Calculated properties

K₃Ta₂AsSe₁₁ (space group Cc) by DFT (LDA) -> unit cell volume (Z = 4) 1735 Å³
YSc₇N₈ (space group P2/m) by PET-OMat-S (machine-learned potential) -> unit cell volume 191.0 Å³, number of formula units Z 1, volume per atom 11.94 Å³